DFT results

C₁₁H₁₀BrN₃O in P1̄ by r²SCAN+rVV10 -> effective electron mass m*_e (∥ [11̄0]) 2.6 mₑ, effective mass of electrons at an angle of 6° to the normal of the ab plane 26 mₑ
amorphous La2O3, interstitial F, mean over sites, Fermi level at the valence band's top, against F2 molecules by r²SCAN (remark: the same calculation in HSE06 failed its lab check; a learned potential made the glass) -> formation energy in charge state 0 -2.77 eV, formation energy in charge state -1 -2.62 eV
Nd₄O₅Se(011̄2) slab in P3̄m1 by r²SCAN+rVV10 -> surface energy σ 0.94 J m-2
C₆H₁₆BrN in P2₁ by r²SCAN+rVV10 -> electron effective mass 0.96 mₑ
Ni₁₂B₅As in Immm by r²SCAN -> interband ε_2 at 0.5 eV 112, interband ε_2 at 0.75 eV 75, interband ε_2 at 1 eV 45, interband ε_2 at 1.25 eV 31, interband ε_2 at 1.5 eV 25, interband ε_2 at 2 eV 19
Ca₄YIn₅(110) slab in P4/mmm, 10.7 Å thick film by HISS (remark: doubtful: it includes the strain energy of another functional's geometry) -> surface energy σ 0.72 J m-2
Ba₂La₂CoTe₂O₁₂ in R3̄ by r²SCAN+U -> energy above the convex hull 0.0 meV per atom, mass density 6.71 g/cm³, SOC-corrected formation energy -2.513 eV atom⁻¹
LiSrP in P6₃/mmc, constrained to the LiBaP lattice by N12-SX -> calculated electronic band gap 1.53 eV
Sc2ZrAu6 in C2/m by r²SCAN -> unscreened Drude plasma energy 2.96 eV, lowest of the three principal unscreened plasma energies 2.44 eV, lowest plasmon energy ħω_pl 11.45 eV, solar absorptance of an opaque sample 47 %, T_vis of a 10 nm film 29 %, hyperbolic bandwidth 0.00 eV
Zr₄RhCo in I422 by HSE -> D(E) averaged from about 0.4 eV below to about 0.4 eV above E_F 0.797 states/eV per atom
CsHgIn6 in R-3m by r²SCAN -> volume per atom 33.2 Å³/atom
Ta₆V₃Ni₃C₂ in Imm2 by r²SCAN -> resistivity × MFP, worst axis 44.6 ×10⁻¹⁶ Ω m²
HgIn2GeN4 in I-42m, (102) surface by r²SCAN -> surface energy σ 1.44 J m-2
Al4NP2Bi in P-4m2, on the lattice of Al4NP2Sb by DFT-LDA -> D(E) averaged from about 0.2 eV below to about 0.2 eV above E_F 0.122 states/eV per atom
LaZnSi in P-6m2 by revTPSS -> D(E) averaged from about 0.2 eV below to about 0.2 eV above E_F 0.854 states/eV per atom, mean Fermi velocity ⟨v_F⟩ 2.995 10⁵ m/s
La₂InSb in Cmcm by r²SCAN+rVV10 -> average interband contribution to Im(ε) in the 800–2500 nm range 13